RbNbO3 [P4mm] / r²SCAN+rVV10 / conventional cell volume (Z = 1): 67.80 Å³
AuGaTe2 [I-42d, No. 122] / DFT-LDA / conventional cell volume: 466.8 Å³ / number of atoms in the cell: 16
AcOS2Sb [P4/nmm, No. 129] / r²SCAN+rVV10 / conventional cell volume: 229.7 Å³ / number of formula units Z: 2 / volume per atom: 22.97 Å³
CdMgO2 [P3m1, No. 156] / GGA-PBEsol / conventional cell volume: 56.11 Å³ / number of formula units Z: 1
Cl6Rb3Sc [Fm-3m, No. 225] / SCAN / conventional cell volume (Z = 4): 1342 Å³
tantalum diarsenide [C2/m, No. 12] / GGA-PBE / conventional cell volume: 220.1 Å³ / number of formula units Z: 4
S3SeSi8Zr12 [Pmmn, No. 59] / r²SCAN / conventional cell volume (48 atoms): 861.1 Å³
Cs2Ga2SeTe3 [C2, No. 5] / GGA-PBEsol / conventional cell volume: 589.1 Å³ / number of formula units Z: 2 / volume per atom: 36.82 Å³